Calculated properties

- tetragonal YZnAsO (#129): r²SCAN volume of the unit cell (Z = 2) 137.7 Å³
- orthorhombic Ga2Ti2TaNbO12 (#35): r²SCAN+rVV10 unit cell volume 383.0 Å³, number of formula units Z 2
- tetragonal HfTi2Zn3 (#123): vdW-DF3-opt2 conventional cell volume 94.77 Å³, number of atoms in the cell 6
- triclinic Y16TaMo15O48 (#2): HSE cell volume 967.2 Å³, number of atoms in the cell 80
- triclinic Ba2Ga6Se11 (#1): r²SCAN+rVV10 volume of the unit cell (Z = 1) 504.1 Å³
- MgZnSn2O6 (R3): GGA-PBEsol cell volume V (hexagonal axes, 30 atoms) 341.5 Å³, volume per atom 11.38 Å³
- tetragonal Ca2Pb3SnSb2 (#115): GGA-PBE volume of the unit cell 233.8 Å³, number of atoms in the cell 8
- orthorhombic Bi4S4Br2ICl (#42): r²SCAN+D3(BJ) unit-cell volume (48 atoms) 1514 Å³
- TiMnIr6 (P-6m2): OFR2 (remark: doubtful) volume of the unit cell 110.9 Å³, number of atoms in the cell 8, volume per atom 13.86 Å³
- orthorhombic PbGe7O16 (#65): r²SCAN unit-cell volume 472.8 Å³, number of atoms in the cell 48
- rhombohedral CsScSSe (#160): r²SCAN cell volume (hexagonal axes, Z = 3) 332.5 Å³, volume per atom 27.71 Å³
- orthorhombic Hg3ZnSe2Te2 (#38): DFT-LDA unit cell volume (16 atoms) 468.2 Å³
- NiAs-type vanadium monophosphide: r²SCAN unit-cell volume 56.16 Å³, number of formula units Z 2
- cubic Rh2CuGa (#225): PET-MAD-S 1.6 (machine-learned potential) unit cell volume 209.7 Å³, number of formula units Z 4
- trigonal yttrium oxyselenide (#164): HSE volume of the conventional unit cell 85.95 Å³, number of atoms in the cell 5
- orthorhombic Fe3Pd (#71): revTPSS cell volume (Z = 2) 99.50 Å³, volume per atom 12.44 Å³
- NaAgZn2In2S6 (Pm): GGA-PBEsol volume of the conventional unit cell 275.4 Å³, number of formula units Z 1
- triclinic Hg4As5P3 (#1): AM05 volume of the conventional unit cell 308.5 Å³, number of atoms in the cell 12, volume per atom 25.71 Å³
- monoclinic Ca2LaBiO6 (#7): GGA-PBE unit cell volume 296.4 Å³, number of atoms in the cell 20
- orthorhombic LiCa5Cd5Sn (#44): GGA-PBEsol cell volume 609.2 Å³, number of atoms in the cell 24
- orthorhombic LuEu2Rh2Si3 (#63): PBE+U volume of the unit cell (Z = 4) 680.3 Å³
- h-ScRuSi: r²SCAN unit cell volume 138.2 Å³, number of atoms in the cell 9
- monoclinic tetrachlorogermane (#14): r²SCAN+D4 unit cell volume 585.2 Å³, number of atoms in the cell 20
- trigonal HfSn2S4Se2 (#164): r²SCAN+D3(BJ) volume of the unit cell 214.3 Å³, number of atoms in the cell 9
- monoclinic Rb2LaPaSe4 (#10): r²SCAN+rVV10 unit cell volume (8 atoms) 259.0 Å³
- TiVN2 (Fd-3m): r²SCAN unit cell volume 594.6 Å³, number of atoms in the cell 64, volume per atom 9.290 Å³
- orthorhombic SmCoSi2 (#63): r²SCAN unit cell volume 266.6 Å³, number of formula units Z 4
- 3R-calcium disilicide (#166): r²SCAN unit-cell volume (hexagonal axes) 201.2 Å³, number of formula units Z 3
- rhombohedral hafnium nitride iodide (#166): PBE+D3(BJ) unit cell volume (hexagonal axes, Z = 6) 364.7 Å³, volume per atom 20.26 Å³
- monoclinic CsGaSe2 (#15): r²SCAN conventional cell volume (Z = 4) 559.8 Å³
- B19 MoIr: PET-OMAD-S (machine-learned potential) conventional cell volume 58.10 Å³, number of formula units Z 2
- rhombohedral BaRu2Cd (#166): GGA-PBEsol volume of the unit cell (hexagonal axes) 304.1 Å³, number of formula units Z 3